## Rb2PuBr4F2 (No. 12)
r2SCAN+rVV10 results
computed least direct gap: 1.18 eV
computed band gap with spin-orbit coupling: 1.10 eV

## Sr2MnCu3Ge4 (strontium manganese copper germanide) (No. 115)
r2SCAN meta-GGA results
elastic constant (C11): 127 GPa
elastic constant (C12): 40.1 GPa
elastic constant (C13): 54.6 GPa
elastic constant (C33): 122 GPa
elastic constant (C44): 50.0 GPa
elastic constant (C66): 37.6 GPa